crystal	symmetry	functional	computed electronic band gap [eV]
BiSnCsAs2	#156	HSE06 hybrid DFT	0.59
In2Cd2O5	#164	HSE06@PBE	1.66